DFT results

When Ge1 Lu2 O5 (space group C2/c) is calculated with r²SCAN, the volumetric mass density is 7.73 g/cm³, the energy relative to competing phases is 19 meV atom⁻¹ and the cohesive energy is 6.48 eV/atom.